[the study of a defect (r2SCAN, along one configuration coordinate)] BeSnAsP (Cc), substitutional Ti on the Sn site: width of the defect's emission band at half its height, at 300 K = 0.17 eV